[r2SCAN] potassium Kurrol's salt (KPO3) (space group P21/c): energy above hull = 0.0 meV/atom, cohesive energy = 5.00 eV/atom, density = 2.42 g/cm³; vs lab value: KPO3 (phase not stated): density = 2.393 g/cm³
[r2SCAN] tungsten oxide WO3 (space group Im-3, cubic): energy above hull = 41 meV/atom, cohesive energy = 6.40 eV/atom, density = 7.37 g/cm³, formation energy with spin-orbit coupling = -2.258 eV/atom; vs lab value: WO3 (P21/c): cohesive energy = 6.3217 eV per atom (enthalpy of atomisation at 298.15 K), formation enthalpy = -195.7 kcal/mol, or -2.122 eV/atom (298 K); WO3 (monoclinic, P21/c): density = 7.2 g/cm³
[r2SCAN+U] HMn2O4 (space group Pmc21, orthorhombic): energy above hull = 6 meV/atom, density = 4.45 g/cm³
[r2SCAN] Ag9Si2O8(NO3) (space group P1): energy above hull = 8 meV/atom, cohesive energy = 4.03 eV/atom, density = 6.34 g/cm³
[r2SCAN] lithium platinum titanium oxide Li4PtTiO6 (space group C2, monoclinic): energy above hull = 15 meV/atom, cohesive energy = 4.98 eV/atom, density = 5.67 g/cm³, formation energy with spin-orbit coupling = -2.175 eV/atom
[r2SCAN+rVV10] GeHgSe4Sr (space group Ama2, orthorhombic): energy above hull = 0.0 meV/atom, cohesive energy = 3.42 eV/atom, density = 5.78 g/cm³, formation energy with spin-orbit coupling = -0.915 eV/atom; vs lab value: density = 5.814 g/cm³ (orthorhombic, 153 K, calculated from the unit cell)
[r2SCAN] barium copper fluoride Ba6Cu11F34 (space group P-1, triclinic): energy above hull = 0.0 meV/atom, cohesive energy = 4.36 eV/atom, density = 5.21 g/cm³
[r2SCAN+rVV10] C12H6F6N2O (space group C2/c): energy above hull = 268 meV/atom, cohesive energy = 5.18 eV/atom, density = 1.81 g/cm³
[r2SCAN] calcium copper zinc arsenide Ca3Cu2Zn2As4 (space group P-3m1, trigonal): energy above hull = 0.0 meV/atom, cohesive energy = 3.47 eV/atom, density = 5.05 g/cm³
[r2SCAN+rVV10] C22H24CuN4O4 (space group P-1): energy above hull = 148 meV/atom, cohesive energy = 4.95 eV/atom, density = 1.57 g/cm³
[r2SCAN+rVV10] francium lithium lanthanum bromide Fr2LiLaBr6 (space group Fm-3m, cubic): energy above hull = 0.0 meV/atom, density = 5.01 g/cm³, formation energy with spin-orbit coupling = -2.090 eV/atom
[r2SCAN] Cs2BO2(OH) (space group Pnma): energy above hull = 0.0 meV/atom, cohesive energy = 4.63 eV/atom, density = 4.13 g/cm³
[r2SCAN+rVV10] BrHg2P (space group Pmma, orthorhombic): energy above hull = 22 meV/atom, cohesive energy = 1.88 eV/atom, density = 7.47 g/cm³, formation energy with spin-orbit coupling = -0.271 eV/atom
[r2SCAN+U] magnesium cobalt oxide Mg6CoO8 (space group Fm-3m, cubic): energy above hull = 0.0 meV/atom, density = 3.81 g/cm³
[r2SCAN+U] copper magnesium tungsten oxide CuMg2WO6 (space group P21/c, monoclinic): energy above hull = 85 meV/atom, density = 6.16 g/cm³
[r2SCAN+U] C2K2MnO6 (space group R-3m, rhombohedral): energy above hull = 0.0 meV/atom, density = 3.04 g/cm³
[r2SCAN] NpO10P2Ra2 (space group C2/m, monoclinic): energy above hull = 0.0 meV/atom, cohesive energy = 5.85 eV/atom, density = 6.11 g/cm³, formation energy with spin-orbit coupling = -3.022 eV/atom
[r2SCAN+rVV10] C4H4Li2O6 (space group C2, monoclinic): energy above hull = 131 meV/atom, cohesive energy = 4.96 eV/atom, density = 1.88 g/cm³
[r2SCAN+rVV10] indium plutonium bromide InPuBr4 (space group C2/c, monoclinic): energy above hull = 47 meV/atom, cohesive energy = 3.54 eV/atom, density = 5.29 g/cm³, formation energy with spin-orbit coupling = -1.465 eV/atom
[r2SCAN] potassium europium fluoride KEuF4 (space group Pnma, orthorhombic): energy above hull = 0.0 meV/atom, cohesive energy = 4.79 eV/atom, density = 5.10 g/cm³
[r2SCAN] CK3O7PSn (space group P21/m, monoclinic): energy above hull = 48 meV/atom, cohesive energy = 4.87 eV/atom, density = 3.03 g/cm³, formation energy with spin-orbit coupling = -2.047 eV/atom
[r2SCAN+U] rubidium barium plutonium oxide Rb3Ba2PuO6 (space group C2/m, monoclinic): energy above hull = 0.0 meV/atom, density = 5.93 g/cm³
[r2SCAN+rVV10] lead magnesium tin bromide PbMgSnBr6 (space group P42nm, tetragonal): energy above hull = 71 meV/atom, cohesive energy = 3.05 eV/atom, density = 4.63 g/cm³, formation energy with spin-orbit coupling = -1.091 eV/atom
[r2SCAN] Na2PdC2 (space group P-3m1): energy above hull = 23 meV/atom, cohesive energy = 4.33 eV/atom, density = 3.27 g/cm³